Computed values

crystal & space group & case & theory & remark & result \\
\hline
Nb$_{2}$Co$_{2}$InSb & #122 & p-type carriers & r²SCAN + SOC & The undoped crystal's own electrons and holes change the coefficient by 10 μV/K or more up to 10¹⁹ per cm³ at 900 K, and the second set's often at heavier doping and lower temperature too. Those values hang on the gap, and on giving electrons and holes the same relaxation time. HSE06 gives these bands a gap of 0.89 eV & S (900 K, doping 1e+18 cm⁻³) 242 μV/K; S (900 K, doping 1e+19 cm⁻³) 441 μV/K; S (900 K, doping 1e+20 cm⁻³) 289 μV/K; S (900 K, doping 1e+21 cm⁻³) 152 μV/K \\
PbY$_{2}$Te$_{4}$ & #12 & - & r²SCAN+rVV10 & - & bulk modulus B$_{0}$ 35 GPa \\
RhSnRuO$_{6}$ & #102 & - & r2SCAN & - & average Rh Bader charge 1.64 e; average Sn Bader charge 2.59 e; average Ru Bader charge 1.98 e; average O Bader charge -1.04 e \\
CdCN$_{2}$(01$\bar{1}$2) with a PbO(100) overlayer & - & - & r²SCAN+rVV10 with HSE06 band edges & - & VBM of PbO relative to CdCN$_{2}$ 0.06 eV; CBM of PbO relative to CdCN$_{2}$ -0.64 eV \\
CuAs$_{2}$O$_{6}$ & #2 & - & PBEsol+SOC & - & calculated band gap 0.7 eV \\
Ti$_{2}$CoIrGe$_{2}$ & #26 & - & PBEsol & - & cell volume per atom 14 A^3/atom \\
LaPdGe$_{2}$ & #71 & - & r2SCAN & - & formation energy per atom -0.9 eV atom⁻¹ \\
YCuTe$_{2}$ & #156 & - & r²SCAN+rVV10 & - & n-type DOS effective mass 1.6 m_0; N$_{c}$ at room temperature 4.9e+19 cm^-3; energy separation to the next conduction band 1.68 eV; hole effective mass m$_{h}$* 0.43 m_0; DOS effective mass m*$_{DOS}$ (holes) 0.93 m_0; valence band effective density of states N$_{v}$ at room temperature 2.3e+19 cm^-3 \\
Ba2In2O5 & Ima2 & - & r2SCAN & - & mean α$_{L}$ (1000 K) 11.3 10⁻⁶/K \\
Sr$_{4}$Sn$_{4}$O$_{11}$ & #1 & - & HSE06 + SOC & - & intrinsic S at 900 K -7 μV/K \\
Ca2Nb2O7 & Cmc21 & - & r2SCAN & - & calculated direct band gap 3.668 eV \\
Sn(100) bonded to In$_{2}$O$_{3}$(0001) (corundum type) & - & - & r²SCAN+rVV10 & this method failed a lab check: a work of adhesion's change between two substrates & work of separation 1.26 J/m2; min(W$_{sep}$, 2γ_metal) 1.19 J/m2 \\